Computed values

| crystal | space group | case | method | remark | result |
|---|---|---|---|---|---|
| amorphous Si0.6Ge0.4O2 on monolayer MoSe2 | - | - | r²SCAN | a learned potential made the glass; this method failed its lab check | insulator density 2.782 g/cm³; insulator's optical permittivity 2.260 |
| Ca2RhC2 (calcium rhodium carbide) | P-3m1 | - | r²SCAN | - | wavelength (dip in reflectance) 730 nm; reflectance (dip in reflectance) 22 % |
| MgCoBO4 | Pnma | Co-on-Mg antisite | r2SCAN with HSE06 band edges | - | transition level above valence band (+1/0) 2.15 eV; transition level below conduction band (+1/0) 2.25 eV |
| intermetallic Mg5InAl | P4/mmm | - | r²SCAN | - | absorption of a small sphere in water (400 to 700 nm) 7.8 μm²/μm³; absorption of a small sphere in water (700 to 1350 nm) 2.8 μm²/μm³ |
| C16H20Cl2FeMnN6O2 | P-1 | (10-1) facet, terminated by 3 H over H, from the bulk band edges | r2SCAN+rVV10 | - | surface electron affinity 1.7 eV |
| GeSb2Po2Te2 | R-3m | - | r2SCAN+D4 | - | shear modulus 23 GPa; Young's modulus 55 GPa |
| MgAl2TiN4 (magnesium aluminum titanium nitride) | Pmn21 | - | HSE | - | calculated least direct gap 4.97 eV |
| intermetallic V2Al3 | - | (100)-cut slab, parent-cubic {310} orientation, thickness of about 9 Å, with replacement of the outermost aluminum by gallium | HSE | - | calculated band gap 0.0 eV |
| Cs3Nb5O14 | P31m | - | r2SCAN shifted to the HSE06 gap | - | refractive index at 589 nm (across c) 1.88; refractive index at 589 nm (along c) 1.89 |
| intermetallic V6ZnSn | Pmma | spin-paired calculation | r²SCAN | - | density 7.13 g/cm³; cohesive energy 4.14 eV/atom; states at Fermi level 0.845 per eV per atom |
| La2RhIrGa | P4/nmm | - | r²SCAN | - | field gradient Vzz (Rh) 5.80 ×10²¹ V/m²; field gradient's asymmetry (Rh) 0.00; field gradient Vzz (Ga) -0.02 ×10²¹ V/m² |
| Ge3Sb4O12 | I-43d | (110) facet, terminated by O over half a layer of Sb, O and Ge, from the bulk band edges | r²SCAN | - | surface ionization energy 6.7 eV |
| Y4Pt2O | P21/m | - | r²SCAN | - | nearest neighbours (Y–O) 2.20 Å; nearest neighbours (Y–Pt) 2.82 Å |
| intermetallic NaSrHgBi | F-43m | -4.5% isotropic strain within the (001) plane | GLLB-SC | - | mean electron effective mass 0.23 electron masses |
| Tl4N2Br5 | C2/m | - | r2SCAN+rVV10 | - | absorption of a small sphere in water (400 to 700 nm) 4.9 μm²/μm³; absorption of a small sphere in water (700 to 1350 nm) 8.8 μm²/μm³ |
| Sr3AsP | P21/c | - | r2SCAN+rVV10 | - | mean phonon frequency (Sr) 108 cm-1; mean phonon frequency (As) 123 cm-1; mean phonon frequency (P) 204 cm-1 |